Within r2SCAN with HSE06 band edges, hydrogen at an interstitial site in orthorhombic TiNaCsO3 (space group Cmcm) is found to have a zero phonon line (hole capture at charge 0) of 3.90 eV, a relaxation energy (hole capture at charge 0) of 0.92 eV, a mean phonon energy (hole capture at charge 0) of 72 meV, a lower bound on the Huang Rhys factor (hole capture at charge 0) of 12.8, a classical barrier to nonradiative capture (hole capture at charge 0) of 2.43 eV and an emission peak if radiative (hole capture at charge 0) of 2.98 eV.
Within r2SCAN with HSE06 band edges, ruthenium at an interstitial site in ceria (CeO2) (space group Fm-3m) (remark: further charges may be stable) is found to have a zero phonon line (hole capture at charge +3) of 2.03 eV, a relaxation energy (hole capture at charge +3) of 1.12 eV, a mean phonon energy (hole capture at charge +3) of 39 meV, a lower bound on the Huang Rhys factor (hole capture at charge +3) of 28.9, a classical barrier to nonradiative capture (hole capture at charge +3) of 0.19 eV and an emission peak if radiative (hole capture at charge +3) of 0.91 eV.
A chromium substitutional on copper in orthorhombic CuBSe2 (space group Pna21) was studied in r2SCAN with HSE06 band edges (remark: further charges may be stable), where its zero phonon line (electron capture at charge +1) equals 1.93 eV, its relaxation energy (electron capture at charge +1) equals 0.12 eV, its mean phonon energy (electron capture at charge +1) equals 34 meV, its lower bound on the Huang Rhys factor (electron capture at charge +1) equals 3.6, its classical barrier to nonradiative capture (electron capture at charge +1) equals 6.72 eV and its emission peak if radiative (electron capture at charge +1) equals 1.81 eV.
Within r2SCAN with HSE06 band edges, O vacancy in HfOS (space group P213) (remark: further charges may be stable) is found to have a zero phonon line (electron capture at charge +2) of 2.12 eV, a relaxation energy (electron capture at charge +2) of 0.59 eV, a mean phonon energy (electron capture at charge +2) of 22 meV, a lower bound on the Huang Rhys factor (electron capture at charge +2) of 27.4 and an emission peak if radiative (electron capture at charge +2) of 1.53 eV.
Within r2SCAN with HSE06 band edges, hydrogen at an interstitial site in trigonal WAcTmO6 (space group P312) is found to have a zero phonon line (hole capture at charge 0) of 3.58 eV, a relaxation energy (hole capture at charge 0) of 1.05 eV, a mean phonon energy (hole capture at charge 0) of 75 meV, a lower bound on the Huang Rhys factor (hole capture at charge 0) of 14.0, a classical barrier to nonradiative capture (hole capture at charge 0) of 1.53 eV and an emission peak if radiative (hole capture at charge 0) of 2.53 eV.
Within r2SCAN+rVV10 with HSE06 band edges, Te on I's site in Sr4BiI5 (space group C2/m) (site 4i at 0.33 0 0.15) (remark: further charges may be stable) is found to have a zero phonon line (electron capture at charge 0) of 1.51 eV, a relaxation energy (electron capture at charge 0) of 0.31 eV, a mean phonon energy (electron capture at charge 0) of 14 meV, a lower bound on the Huang Rhys factor (electron capture at charge 0) of 22.5, a classical barrier to nonradiative capture (electron capture at charge 0) of 1.16 eV and an emission peak if radiative (electron capture at charge 0) of 1.20 eV.
Within r2SCAN with HSE06 band edges, an antimony-on-aluminum antisite defect in rhombohedral Al2BaSb2O7 (space group R32) (remark: further charges may be stable) is found to have a zero phonon line (electron capture at charge +1) of 2.94 eV, a relaxation energy (electron capture at charge +1) of 1.12 eV, a mean phonon energy (electron capture at charge +1) of 63 meV, a lower bound on the Huang Rhys factor (electron capture at charge +1) of 17.9, a classical barrier to nonradiative capture (electron capture at charge +1) of 0.73 eV and an emission peak if radiative (electron capture at charge +1) of 1.82 eV.
Within r2SCAN+rVV10 with HSE06 band edges, interstitial Se in Zn2TeSe (space group I-42d) (remark: further charges may be stable) is found to have a zero phonon line (electron capture at charge +2) of 2.11 eV, a relaxation energy (electron capture at charge +2) of 0.62 eV, an emission peak if radiative (electron capture at charge +2) of 1.49 eV and an emission width at 300 K (electron capture at charge +2) of 0.43 eV.
Within r2SCAN with HSE06 band edges, interstitial vanadium in orthorhombic VScO4 (space group Cmcm) is found to have a zero phonon line (electron capture at charge +3) of 2.32 eV, a relaxation energy (electron capture at charge +3) of 1.18 eV, a mean phonon energy (electron capture at charge +3) of 39 meV, a classical barrier to nonradiative capture (electron capture at charge +3) of 0.27 eV, an emission peak if radiative (electron capture at charge +3) of 1.13 eV and an emission width at 300 K (electron capture at charge +3) of 0.63 eV.
Within r2SCAN with HSE06 band edges, P on Si's site in Ca3Al3NbSi2O14 (space group P321) is found to have a zero phonon line (hole capture at charge 0) of 4.38 eV, a relaxation energy (hole capture at charge 0) of 1.28 eV, a mean phonon energy (hole capture at charge 0) of 68 meV, a lower bound on the Huang Rhys factor (hole capture at charge 0) of 18.8, a classical barrier to nonradiative capture (hole capture at charge 0) of 1.87 eV and an emission peak if radiative (hole capture at charge 0) of 3.10 eV.
A cobalt substitutional on aluminum in rhombohedral Al2C3N6 (space group R-3c) was studied in r2SCAN with HSE06 band edges, where its zero phonon line (electron capture at charge +1) equals 3.47 eV, its relaxation energy (electron capture at charge +1) equals 0.51 eV, its mean phonon energy (electron capture at charge +1) equals 110 meV, its lower bound on the Huang Rhys factor (electron capture at charge +1) equals 4.6, its classical barrier to nonradiative capture (electron capture at charge +1) equals 4.29 eV and its emission peak if radiative (electron capture at charge +1) equals 2.96 eV.
Within r2SCAN+rVV10 with HSE06 band edges, an antimony vacancy in tetragonal AlIn2Sb3 (space group I-4m2) (2c site (0, 0.5, 0.25)) (remark: further charges may be stable) is found to have a zero phonon line (electron capture at charge +1) of 0.62 eV, a relaxation energy (electron capture at charge +1) of 0.41 eV, a mean phonon energy (electron capture at charge +1) of 9 meV, a lower bound on the Huang Rhys factor (electron capture at charge +1) of 47.1 and a classical barrier to nonradiative capture (electron capture at charge +1) of 0.03 eV.
Within r2SCAN with HSE06 band edges, a cobalt substitutional on gallium in rhombohedral GaInZnO4 (space group R3m) is found to have a zero phonon line (electron capture at charge +1) of 1.83 eV, a relaxation energy (electron capture at charge +1) of 1.07 eV, a mean phonon energy (electron capture at charge +1) of 50 meV, a lower bound on the Huang Rhys factor (electron capture at charge +1) of 21.7, a classical barrier to nonradiative capture (electron capture at charge +1) of 0.13 eV and an emission peak if radiative (electron capture at charge +1) of 0.76 eV.
Within r2SCAN+rVV10 with HSE06 band edges, interstitial arsenic in orpiment (As2S3) (space group P21/c) (remark: further charges may be stable; From another starting structure this defect rearranged the whole cell, so a lower form exists, its energies are upper limits, and its levels may be wrong) is found to have a zero phonon line (electron capture at charge +2) of 1.90 eV, a relaxation energy (electron capture at charge +2) of 0.55 eV, an emission peak if radiative (electron capture at charge +2) of 1.35 eV and an emission width at 300 K (electron capture at charge +2) of 0.40 eV.
Interstitial sulfur in orthorhombic ZnCd2S3 (space group Imm2) was studied in r2SCAN with HSE06 band edges, where its zero phonon line (electron capture at charge +1) equals 1.88 eV, its relaxation energy (electron capture at charge +1) equals 0.57 eV, its mean phonon energy (electron capture at charge +1) equals 27 meV, its classical barrier to nonradiative capture (electron capture at charge +1) equals 0.75 eV, its emission peak if radiative (electron capture at charge +1) equals 1.31 eV and its emission width at 300 K (electron capture at charge +1) equals 0.42 eV.
Within r2SCAN+rVV10 with HSE06 band edges, O vacancy in WO(P2O7) (space group C2/m) (site 8j at 0.11 0.26 0.11) (remark: further charges may be stable) is found to have a zero phonon line (hole capture at charge +1) of 2.25 eV, a relaxation energy (hole capture at charge +1) of 0.95 eV, a mean phonon energy (hole capture at charge +1) of 109 meV, a classical barrier to nonradiative capture (hole capture at charge +1) of 0.45 eV, an emission peak if radiative (hole capture at charge +1) of 1.30 eV and an emission width at 300 K (hole capture at charge +1) of 0.77 eV.
P on Se's site in AlSiSe3 (space group P-31m) was studied in r2SCAN+rVV10 with HSE06 band edges, where its zero phonon line (electron capture at charge 0) equals 1.54 eV, its relaxation energy (electron capture at charge 0) equals 0.53 eV, its mean phonon energy (electron capture at charge 0) equals 32 meV, its lower bound on the Huang Rhys factor (electron capture at charge 0) equals 16.6, its classical barrier to nonradiative capture (electron capture at charge 0) equals 0.47 eV and its emission peak if radiative (electron capture at charge 0) equals 1.01 eV.
Within r2SCAN with HSE06 band edges, a scandium substitutional on magnesium in hexagonal AlMgLa3S7 (space group P63) is found to have a zero phonon line (hole capture at charge 0) of 2.67 eV, a relaxation energy (hole capture at charge 0) of 0.39 eV, a mean phonon energy (hole capture at charge 0) of 30 meV, a lower bound on the Huang Rhys factor (hole capture at charge 0) of 12.8, a classical barrier to nonradiative capture (hole capture at charge 0) of 3.35 eV and an emission peak if radiative (hole capture at charge 0) of 2.28 eV.
Within r2SCAN with HSE06 band edges, F on O's site in BaAs2O6 (space group C2/c) (site 8f at 0.18 0.38 0.04) is found to have a zero phonon line (hole capture at charge -1) of 2.69 eV, a relaxation energy (hole capture at charge -1) of 1.62 eV, a mean phonon energy (hole capture at charge -1) of 36 meV, a classical barrier to nonradiative capture (hole capture at charge -1) of 0.18 eV, an emission peak if radiative (hole capture at charge -1) of 1.07 eV and an emission width at 300 K (hole capture at charge -1) of 0.73 eV.
A fluorine substitutional on oxygen in orthorhombic CaP4O11 (space group Cmce) (8f site, fractional coordinates 0, 0.13, 0.4) was studied in r2SCAN with HSE06 band edges, where its zero phonon line (hole capture at charge -1) equals 3.84 eV, its relaxation energy (hole capture at charge -1) equals 2.13 eV, its mean phonon energy (hole capture at charge -1) equals 57 meV, its lower bound on the Huang Rhys factor (hole capture at charge -1) equals 37.3, its classical barrier to nonradiative capture (hole capture at charge -1) equals 0.34 eV and its emission peak if radiative (hole capture at charge -1) equals 1.71 eV.
A strontium substitutional on silicon in α-Si3N4 (6c site (0.08, 0.51, 0)) was studied in DD-RSH-CAM, where its zero phonon line (electron capture at charge -1) equals 3.62 eV, its relaxation energy (electron capture at charge -1) equals 1.02 eV, its mean phonon energy (electron capture at charge -1) equals 91 meV, its lower bound on the Huang Rhys factor (electron capture at charge -1) equals 11.2, its classical barrier to nonradiative capture (electron capture at charge -1) equals 1.67 eV and its emission peak if radiative (electron capture at charge -1) equals 2.60 eV.
A tellurium vacancy in orthorhombic CdHoCsTe3 (space group Cmcm) (8f site, fractional coordinates 0, 0.38, 0.54) was studied in r2SCAN+rVV10 with HSE06 band edges (remark: further charges may be stable), where its zero phonon line (electron capture at charge +1) equals 1.65 eV, its relaxation energy (electron capture at charge +1) equals 0.63 eV, its mean phonon energy (electron capture at charge +1) equals 12 meV, its lower bound on the Huang Rhys factor (electron capture at charge +1) equals 53.1, its classical barrier to nonradiative capture (electron capture at charge +1) equals 0.42 eV and its emission peak if radiative (electron capture at charge +1) equals 1.02 eV.
Within r2SCAN+rVV10 with HSE06 band edges, C on As's site in K3BAs2 (space group C2/c) (remark: further charges may be stable) is found to have a zero phonon line (electron capture at charge 0) of 0.75 eV, a relaxation energy (electron capture at charge 0) of 0.38 eV, a mean phonon energy (electron capture at charge 0) of 38 meV, a lower bound on the Huang Rhys factor (electron capture at charge 0) of 9.8, a classical barrier to nonradiative capture (electron capture at charge 0) of 0.10 eV and an emission peak if radiative (electron capture at charge 0) of 0.38 eV.
Zr on La's site in La2Zr2O7 (space group Fd-3m) was studied in r2SCAN with HSE06 band edges (remark: further charges may be stable), where its zero phonon line (hole capture at charge -3) equals 4.43 eV, its relaxation energy (hole capture at charge -3) equals 0.91 eV, its mean phonon energy (hole capture at charge -3) equals 40 meV, its lower bound on the Huang Rhys factor (hole capture at charge -3) equals 22.9 and its emission peak if radiative (hole capture at charge -3) equals 3.51 eV.
Interstitial tellurium in monoclinic ZnCdTe2 (space group Cm) was studied in r2SCAN+rVV10 with HSE06 band edges, where its zero phonon line (electron capture at charge +1) equals 1.49 eV, its relaxation energy (electron capture at charge +1) equals 0.15 eV, its mean phonon energy (electron capture at charge +1) equals 14 meV, its lower bound on the Huang Rhys factor (electron capture at charge +1) equals 10.5, its classical barrier to nonradiative capture (electron capture at charge +1) equals 2.96 eV and its emission peak if radiative (electron capture at charge +1) equals 1.34 eV.
A germanium vacancy in β-GeS2 (atomic position 4e: 0.34, 0.5, 0.7) was studied in r2SCAN+rVV10 with HSE06 band edges (remark: further charges may be stable), where its zero phonon line (hole capture at charge -2) equals 2.23 eV, its relaxation energy (hole capture at charge -2) equals 0.33 eV, its mean phonon energy (hole capture at charge -2) equals 32 meV, its lower bound on the Huang Rhys factor (hole capture at charge -2) equals 10.0, its classical barrier to nonradiative capture (hole capture at charge -2) equals 2.79 eV and its emission peak if radiative (hole capture at charge -2) equals 1.91 eV.
A silicon substitutional on arsenic in trigonal SrAs2O6 (space group P-31m) was studied in r2SCAN with HSE06 band edges, where its zero phonon line (electron capture at charge 0) equals 3.67 eV, its relaxation energy (electron capture at charge 0) equals 1.33 eV, its mean phonon energy (electron capture at charge 0) equals 65 meV, its lower bound on the Huang Rhys factor (electron capture at charge 0) equals 20.6, its classical barrier to nonradiative capture (electron capture at charge 0) equals 1.03 eV and its emission peak if radiative (electron capture at charge 0) equals 2.34 eV.
Within r2SCAN with HSE06 band edges, a chlorine substitutional on oxygen in tetragonal ScBa2O3F (space group I4mm) (site 2a: 0 0 0.48) (remark: further charges may be stable) is found to have a zero phonon line (hole capture at charge 0) of 4.80 eV, a relaxation energy (hole capture at charge 0) of 0.82 eV, a mean phonon energy (hole capture at charge 0) of 70 meV, a lower bound on the Huang Rhys factor (hole capture at charge 0) of 11.6, a classical barrier to nonradiative capture (hole capture at charge 0) of 4.87 eV and an emission peak if radiative (hole capture at charge 0) of 3.98 eV.
A rhodium substitutional on silicon in zincblende SiC was studied in r2SCAN with HSE06 band edges (remark: further charges may be stable), where its zero phonon line (hole capture at charge 0) equals 1.52 eV, its relaxation energy (hole capture at charge 0) equals 0.27 eV, its mean phonon energy (hole capture at charge 0) equals 83 meV, its lower bound on the Huang Rhys factor (hole capture at charge 0) equals 3.3, its classical barrier to nonradiative capture (hole capture at charge 0) equals 1.44 eV and its emission peak if radiative (hole capture at charge 0) equals 1.25 eV.
Within r2SCAN with HSE06 band edges, Al vacancy in monoclinic GaAlO3 (space group C2/m) is found to have a zero phonon line (electron capture at charge -2) of 2.37 eV, a relaxation energy (electron capture at charge -2) of 1.17 eV, a mean phonon energy (electron capture at charge -2) of 66 meV, a lower bound on the Huang Rhys factor (electron capture at charge -2) of 17.6, a classical barrier to nonradiative capture (electron capture at charge -2) of 0.31 eV and an emission peak if radiative (electron capture at charge -2) of 1.20 eV.
Within r2SCAN with HSE06 band edges, an yttrium substitutional on strontium in tetragonal ZnSrF4 (space group I41/a) is found to have a zero phonon line (hole capture at charge 0) of 6.33 eV, a relaxation energy (hole capture at charge 0) of 2.62 eV, a mean phonon energy (hole capture at charge 0) of 36 meV, a lower bound on the Huang Rhys factor (hole capture at charge 0) of 73.4, a classical barrier to nonradiative capture (hole capture at charge 0) of 1.32 eV and an emission peak if radiative (hole capture at charge 0) of 3.71 eV.
A selenium-on-cadmium antisite defect in cubic Cd4TeSe3 (space group P-43m) was studied in HSE06 hybrid DFT, where its zero phonon line (electron capture at charge +1) equals 1.09 eV, its relaxation energy (electron capture at charge +1) equals 0.60 eV, its mean phonon energy (electron capture at charge +1) equals 18 meV, its lower bound on the Huang Rhys factor (electron capture at charge +1) equals 33.6, its classical barrier to nonradiative capture (electron capture at charge +1) equals 0.10 eV and its emission peak if radiative (electron capture at charge +1) equals 0.49 eV.